Simulation summary

| Crystal | Symmetry | Functional | Remark | Result |
|---|---|---|---|---|
| Y2Mo2Si2C | C2/m | r2SCAN | - | elastic constant (C46) 8.9 GPa |
| amorphous C58H42 at 2.461 g/cm³ | - | r2SCAN+rVV10 | a learned potential made the glass; the glass is under strong stress | harmonic heat capacity (500 K) 1.55 J/(g K); harmonic heat capacity (600 K) 1.83 J/(g K) |